First-principles data

InGa4PN3Sb (Cm) was studied in DFT (PBEsol), where its conventional cell volume equals 327.2 Å³, its number of formula units Z equals 2 and its volume per atom equals 16.36 Å³.

Within r2SCAN meta-GGA, SnWO5 (#107) is found to have a conventional cell volume of 260.8 Å³ and a number of atoms in the cell of 14.

RuSb (Pnma) was studied in CHGNet 0.3.0 (machine-learned potential) (remark: doubtful: it relaxed to a cell whose proportions differ from the given one's by over 8%), where its volume of the unit cell equals 149.7 Å³, its number of formula units Z equals 4 and its volume per atom equals 18.71 Å³.

SnTaO4 (#121) was studied in r2SCAN+rVV10, where its volume of the conventional unit cell equals 335.8 Å³ and its number of atoms in the cell equals 24.

RuGe3O8 (#71) was studied in DFT (PBEsol), where its cell volume V (24 atoms) equals 233.6 Å³.

ordered AlSb0.25As0.75 (#215) was studied in revTPSS, where its conventional cell volume (8 atoms) equals 196.2 Å³ and its volume per atom equals 24.52 Å³.

Within r2SCAN meta-GGA, MgSc2O4 (#74) is found to have a unit cell volume of 330.1 Å³ and a number of formula units Z of 4.

SrHI (#129) was studied in r2SCAN meta-GGA, where its volume of the conventional unit cell (Z = 2) equals 164.2 Å³.